According to r2SCAN, the (100) surface of Ba3Zn4Ge4 (Immm) (ending in Ba3Zn4Ge4 over Ba3Zn4Ge4) has a tensile surface stress averaged over directions of 0.9 N/m.
At the r²SCAN+rVV10 level, the (001) surface of CsEuBr3 (Pnma) (terminated by 2 Br over Br) shows a tensile surface stress averaged over directions of 0.0 N/m.
According to r2SCAN, the (102) surface of PtSe (P4_2/mmc) (terminated by half a plane of Pt over PtSe2) has a tensile surface stress averaged over directions of 0.1 N/m.
At the r2SCAN level, the (001) surface of AgCu2SbS4 (I-42m) (ending in half a plane of Cu over 2 S) shows a tensile surface stress averaged over directions of -0.1 N/m.